Calculated properties

monoclinic As3 Ba2 U1 (space group C2/m) by DFT-r2SCAN -> bulk modulus K 51 GPa